Calculated properties

face-centered cubic hafnium
functional: r2SCAN meta-GGA
nearest-neighbour spacing d(Hf–Hf): 3.17 Å

RuPt2Au in P4/mmm
functional: r2SCAN meta-GGA
DOS near E$_{F}$ (about ±0.2 eV): 1.057 states/eV per atom
average band velocity magnitude at E$_{F}$: 3.595 10⁵ m/s
direction-averaged Drude plasma frequency: 6.180 eV
free-carrier plasma energy in the ab plane: 6.528 eV
Drude ħω_p (c-axis component): 5.419 eV
direction-averaged ρλ: 6.753 10⁻¹⁶ Ω m²

tetragonal Be$_{2}$SnSiAs$_{4}$ in I$\bar{4}$, n-type conduction
functional: r2SCAN+SOC
remark: The undoped crystal's own electrons and holes change the coefficient by 10 μV/K or more up to 10¹⁸ per cm³ at 900 K, and the second set's often at heavier doping and lower temperature too. Those values hang on the gap, and on giving electrons and holes the same relaxation time. r2SCAN usually makes a gap too narrow. HSE06 gives these bands a gap of 1.20 eV
Seebeck coefficient α for a doping density of 1e+18/cm³ at 600 K: -460 uV/K
Seebeck coefficient α for a doping density of 1e+19/cm³ at 600 K: -269 uV/K
Seebeck coefficient α for a doping density of 1e+20/cm³ at 600 K: -122 uV/K
Seebeck coefficient α for a doping density of 1e+21/cm³ at 600 K: -83 uV/K

CaAl$_{2}$–3C-SiC (110) interface
functional: r2SCAN with HSE06 band edges
remark: this method failed its lab check
φ$_{Bn}$: 0.71 eV
φ$_{Bp}$: 1.51 eV

tetragonal CaPdCuSi$_{2}$ in I$\bar{4}$m2
functional: r2SCAN meta-GGA
maximum ρλ over the transport axes: 12.7 ×10⁻¹⁶ Ω m²

monoclinic InAl$_{3}$N$_{3}$Sb in Cm
functional: MACE-MPA-0 (machine-learned potential)
E$_{f}$: -0.69 eV/atom

orthorhombic Ag$_{2}$AuGa in Pnma
functional: r2SCAN meta-GGA
main component V$_{zz}$ of the EFG tensor at Ag: -3.68 ×10²¹ V/m²
EFG asymmetry parameter η at the Ag site: 0.72
main component V$_{zz}$ of the EFG tensor at Ga: -8.34 ×10²¹ V/m²
EFG asymmetry parameter η at the Ga site: 0.78
size of the Ga NMR quadrupolar coupling C$_{Q}$: 34.5 MHz
frequency of the uppermost Ga NQR line: 18.9 MHz

triclinic NaNiHP$_{2}$O$_{7}$ in P$\bar{1}$
functional: r2SCAN+U
m$_{e}$* (DOS): 22 m_e
effective density of states for electrons at T = 300 K: 2.6e+21 cm^-3
energy difference from the first conduction band to the next with the same spin: 0.01 eV
hole eff. mass: 33 m_e
m$_{h}$* (DOS): 15 m_e
effective density of states for holes at T = 300 K: 1.5e+21 cm^-3

monoclinic Mg$_{2}$P$_{2}$Se$_{6}$ in C2/m
functional: r2SCAN+rVV10 and r2SCAN
Fröhlich α (holes): 0.854
E$_{b}$ (hole polaron): 30 meV
hole polaron effective mass: 0.93 m_e
mean energy of the longitudinal polar phonons: 35 meV

orthorhombic CaSnZn$_{2}$O$_{4}$ in Pmm2
functional: revM06
computed E$_{gap}$: 3.73 eV

tetragonal ordered Mg$_{0.25}$Zn$_{0.75}$Se in I$\bar{4}$2m, Sb incorporated on the Se sublattice
functional: r2SCAN, against HSE06's band edges
donor level below the CBM: 2.18 eV
acceptor energy level E$_{A}$ measured from the top of the valence band: 1.31 eV
deepest defect level measured from the nearest band edge: 1.31 eV

orthorhombic Sr$_{2}$Cu$_{5}$Zn$_{4}$ in Fmmm
functional: r2SCAN meta-GGA
shear modulus: 28.0 GPa
tensile modulus: 74.0 GPa
negative ratio of transverse to axial strain: 0.32
crystal density: 6.36 g/cm^3
K: 66.2 GPa
universal anisotropy index A^U: 0.87

triclinic AuAgF$_{5}$ in P$\bar{1}$
functional: DFT (PBEsol)
mean atomic volume: 15.5 Å³ per atom

Zr2Fe3Cu in P63/mmc
functional: r2SCAN meta-GGA
Zr 4d projected DOS at the Fermi level (states/eV per Zr atom): 0.85
Fe 3d projected DOS at the Fermi level (states/eV per Fe atom): 0.53
Cu 3d projected DOS at the Fermi level (states/eV per Cu atom): 0.24

cubic Sc$_{3}$SnB in Pm$\bar{3}$m
functional: r2SCAN meta-GGA
stiffness coefficient c$_{11}$: 206 GPa
stiffness coefficient c$_{12}$: 28.9 GPa
stiffness coefficient c$_{44}$: 66.8 GPa

tetragonal ordered InSb$_{0.5}$As$_{0.5}$ in P$\bar{4}$m2, for T = 600 K
functional: r2SCAN+rVV10
cutoff frequency for 50% of the phonon heat transport: 30 cm⁻¹
cutoff frequency for 90% of the phonon heat transport: 78 cm⁻¹

tetragonal Na2UF8 in I4/mmm, +2.4% biaxial strain in the (001) plane
functional: DFT (PBEsol)
computed minimum vertical band gap: 2.794 eV

rhombohedral GeSiB$_{31}$As$_{31}$ in R3m, (01$\bar{1}$2) surface plane
functional: r2SCAN meta-GGA
remark: may be polar
E$_{surf}$: 1.54 J/m^2

triclinic Sr$_{6}$Fe$_{5}$O$_{15}$ in P1
functional: r2SCAN+U
stiffness coefficient c$_{11}$: 152 GPa
stiffness coefficient c$_{12}$: 75.2 GPa
stiffness coefficient c$_{13}$: 78.2 GPa
stiffness coefficient c$_{22}$: 149 GPa
stiffness coefficient c$_{23}$: 67.8 GPa
stiffness coefficient c$_{33}$: 151 GPa

monoclinic AgGe$_{2}$AsSe$_{6}$ in C2/c
functional: r2SCAN+rVV10
occupied As 4s band center relative to the valence band maximum: -10.60 eV
arsenic 4p occupation number per atom: 2.8
selenium 4p occupation number per atom: 4.4
occupied Se 4p band center relative to the valence band maximum: -2.85 eV

tetragonal AcMg$_{6}$In$_{2}$ in P4/mmm
functional: r2SCAN meta-GGA
Ac 6d projected DOS at the Fermi level (states/eV per Ac atom): 0.75
Ac 5f projected DOS at the Fermi level (states/eV per Ac atom): 0.089
In 5s projected DOS at the Fermi level (states/eV per In atom): 0.060
In 5p projected DOS at the Fermi level (states/eV per In atom): 0.34

tetragonal LaYMg$_{2}$ in P4/mmm
functional: r2SCAN meta-GGA
wavelength of the dip in R(λ): 500 nm
dip reflectance: 52 %

orthorhombic BaZn$_{3}$O$_{4}$ in Pmn2$_{1}$
functional: r2SCAN meta-GGA
crystal density: 5.82 g/cm^3
decomposition energy ΔE$_{d}$ (compound minus competing phases): 59 meV atom⁻¹
cohesion energy: 4.12 eV/atom

tetragonal YFe$_{2}$B$_{2}$ in I4/mmm, (001) surface plane
functional: r2SCAN meta-GGA
work function Φ: 2.49 eV